First-principles data

r2SCAN meta-GGA predicts that Y5Ni2Au2 in Cmce has a lightness (L*) of 78, a CIE 1976 a* coordinate of -1, a CIE 1976 b* coordinate of 2 and a C* of 2. r2SCAN meta-GGA predicts that SrAl2C2 in P-3m1 (+1% biaxial strain in the (0001) plane) has a lowest zone-center optical phonon frequency (negative if imaginary) of 145.1 cm^-1, an orientation-averaged phonon thermal conductivity at room temperature of 19.04 W m-1 K-1, a lattice thermal conductivity perpendicular to the c axis at room temperature of 21.92 W m-1 K-1, a lattice thermal conductivity parallel to c (300 K) of 13.29 W m-1 K-1 and an average lattice thermal conductivity of the isotopically pure crystal at room temperature of 19.22 W m-1 K-1. HSE12s predicts that rhombohedral CrTa₂V₃ in R-3m has a mean atomic volume of 14 Å3/atom. r2SCAN+rVV10 predicts that orthorhombic AsBa₂CuP in Pmmn has an ε2^inter(3 eV) of 5.9 and an ε2^inter(5 eV) of 7.1. r2SCAN meta-GGA gives ZrNiRhAu in Pmmm an optical absorption per unit volume of a small spherical particle in water between 400 and 700 nm of 7.1 μm²/μm³ and an optical absorption per unit volume of a small spherical particle in water between 700 and 1350 nm of 1.7 μm²/μm³. r2SCAN+rVV10 predicts that a VTc(100)/LaAsTe(101) stack (remark: this method failed a lab check: work of separation) has a work of interfacial separation of 2.44 J m⁻². r2SCAN+U predicts that orthorhombic Ba₂MnO₆Ta in Pnma has a hole mass parallel to the c-axis of 1.1 mₑ, a m*h,a of 1.1 mₑ and a mh* (∥ b) of 1.6 mₑ. When GeSe (orthorhombic, Pnma) is measured, the band gap is 1.16 eV. HSE06 hybrid DFT predicts that orthorhombic GeSe in Cmcm has a computed bandgap energy of 0.0 eV. r2SCAN meta-GGA predicts that Zr6PtZn in I4/mmm has a reflectance at 450 nm of 55 %, a reflectance at 550 nm of 64 %, a reflectance at 633 nm of 66 % and a reflectance at 650 nm of 66 %. r2SCAN meta-GGA gives Mgᵢ diffusion in rhombohedral FOY (2+ charge state) (remark: The lowest form's or the saddle's largest moves, in the smaller cell and then in HSE06, add up to over 0.8 Å, so HSE06's value is less sure) a barrier to long-range migration in three dimensions of 3.23 eV. r2SCAN+rVV10 gives Tl3TbEr2Te6 in C2/m (remark: 4f levels left out) an E above hull of 0.0 meV atom⁻¹, a mass density of 7.69 g/cm³ and a formation enthalpy with spin-orbit coupling of -1.188 eV/atom. HSE06 hybrid DFT predicts that the (11-20) facet of rhombohedral Cl₄CuLi₃ in R3m (3.8 Å film) has a computed bandgap energy of 5.0 eV. r2SCAN meta-GGA predicts that orthorhombic IrNi₃ in Imm2 has an intraband plasma frequency of 4.78 eV, a vF,rms of 2.79 ×10⁵ m/s, a product of electrical resistivity ρ and carrier mean free path λ of 7.49 ×10⁻¹⁶ Ω m², a minimum plasma energy ħω_p of 3.16 eV, a plasma frequency along the direction where it is highest of 5.88 eV and a ρ × λ (best axis) of 5.51 ×10⁻¹⁶ Ω m². r2SCAN meta-GGA gives monoclinic GaO₈Se₂Tl in C2/m an elastic constant C44 of 15.9 GPa, an elastic constant C55 of 16.1 GPa, an elastic constant C66 of 24.3 GPa, an elastic constant C15 of -9.9 GPa, an elastic constant C25 of -3.7 GPa and an elastic constant C35 of -7.5 GPa. r2SCAN meta-GGA gives tetragonal O₅SiSr₃ in P4/ncc (at 600 K) a κph of 1.2 W m-1 K-1, a lattice thermal conductivity κ_pure of isotopically pure material of 1.2 W m-1 K-1, a lattice thermal conductivity at a grain size of 100 nm of 1.2 W m-1 K-1, a lattice contribution to the thermal diffusivity of 0.45 mm²/s, an isochoric heat capacity Cv of 2.64 MJ/(m³ K) and a heat-capacity-weighted anharmonic phonon linewidth as a percentage of frequency of 7.5. DFT (PBEsol) gives monoclinic ordered LiGaSe₀.₅S₁.₅ in C2 an average ε∞ of 5.293 and a polarization-averaged long-wavelength refractive index of 2.301. r2SCAN+rVV10 predicts that a Sb₂Te(0001)/RbCaF₃(100) stack (remark: this method failed a lab check: work of separation) has a work of interfacial separation of 0.22 J m⁻². DFT-LDA gives Hf3TaC in Pm-3m a DOS near EF (about ±0.2 eV) of 0.949 states/eV per atom. r2SCAN + spin-orbit coupling gives orthorhombic MgP₂Sr₂ in Ibam a spin-orbit-induced spin splitting in the valence band of 0.00 meV, a spin-splitting coefficient αVB of 0.00 eV Å, a spin-orbit-induced spin splitting in the conduction band of 0.00 meV and a SOC-induced spin-splitting parameter α (conduction band) of 0.00 eV Å. r2SCAN+rVV10 gives an Y(10-10) contact to single-layer WSe₂ an unrelaxed interfacial cleavage energy of 2.042 J m⁻², an interlayer distance of 2.084 Å, a contact work function of 3.492 eV and a ΔE_vac on adding the sheet of 1.031 eV. r2SCAN meta-GGA gives tetragonal Ir₃Si₄TiY₂ in P-4m2 an elastic constant C11 of 204 GPa, an elastic constant C12 of 142 GPa, an elastic constant C13 of 147 GPa, an elastic constant C33 of 240 GPa, an elastic constant C44 of 49.9 GPa and an elastic constant C66 of 43.8 GPa. HSE06 hybrid DFT gives H vacancy in KH3Se2O8 in P21/c (site 4e at 0.23 0.57 0.5) a (-/+) thermodynamic transition level above the valence band edge of 1.78 eV and a (-/+) thermodynamic transition level below the conduction band edge of 4.04 eV. r2SCAN meta-GGA predicts that the (150) surface of Y2InN in Cmcm has a surface formation energy of 1.0 J m⁻². r2SCAN+rVV10 predicts that tetragonal Cd₂ClSb in I-42d has an E_form of -0.5 eV/atom.